Simulation summary

* FeCo4In5 (P4/mmm): PBEsol power reflection coefficient at 589 nm 41.12 %, n at 589 nm 2.200, extinction coefficient k at 589 nm 2.169, n at 193 nm 1.254, extinction coefficient k at 193 nm 2.829
* β-(AlxGa1−x)2O3 (x = 0.375)/β-AlInxGa1−xO3 (x = 0.25) heterojunction grown on β-AlIn0.25Ga0.75O3(−201): a dielectric-dependent hybrid+SOC Ec(second layer) - Ec(first layer) 0.062 eV, calculated energy gap of the first layer 5.784 eV, calculated energy gap of the second layer 5.769 eV
* Zr12InSn3 (P4/mmm): r²SCAN hyperbolic bandwidth 0.00 eV, average interband contribution to Im(ε) in the 800–2500 nm range 47
* Cu6PbWSe8 (F-43m): HSE06 mean atomic volume 23.4 Å³ per atom
* LiYS2 (I41/amd), neutral interstitial Li, pure-element reservoirs, 32-atom supercell: r²SCAN+rVV10 defect formation energy 0.29 eV
* BaGa2As (Cm): r²SCAN+rVV10 ΔHf -0.70 eV per atom
* rhombohedral lithium indium phosphate: r²SCAN elastic constant C15 6.6 GPa
* Hf-terminated SrHfO3 (101) (orthorhombic perovskite type) covered by Zn (0001): r²SCAN+rVV10 interface spacing 2.53 Å
* EuHfSi2O7 (C2): r²SCAN average volume of europium atoms by Bader partitioning 18.0 Å³, average volume of hafnium atoms by Bader partitioning 10.3 Å³, average volume of silicon atoms by Bader partitioning 2.8 Å³, average volume of oxygen atoms by Bader partitioning 15.2 Å³
* monoclinic gallium(III) sulfide (Cc): r²SCAN max. longitudinal piezo coefficient e 0.17 C/m², effective d33 along the optimum direction 3.2 pC/N, largest shear component of the piezoelectric strain tensor 7.0 pC/N, absolute hydrostatic piezoelectric constant dh 3.7 pC/N, effective g33 along the optimum direction 43.2 mV m/N, largest electromechanical coupling k_t² 0.5 %
* ScIn4 (I4/m): r²SCAN average volume of scandium atoms by Bader partitioning 13.8 Å³, average volume of indium atoms by Bader partitioning 26.4 Å³
* TlBaTaS4 (P21/m): r²SCAN+rVV10 zz component of the Tl electric-field-gradient tensor in its principal axis system 2.59 ×10²¹ V/m², asymmetry parameter of the electric field gradient at Tl 0.54, zz component of the Ba electric-field-gradient tensor in its principal axis system 4.88 ×10²¹ V/m², asymmetry parameter of the electric field gradient at Ba 0.92, size of the Ba NMR quadrupolar coupling CQ 27.8 MHz, highest nuclear quadrupole resonance frequency of barium 15.8 MHz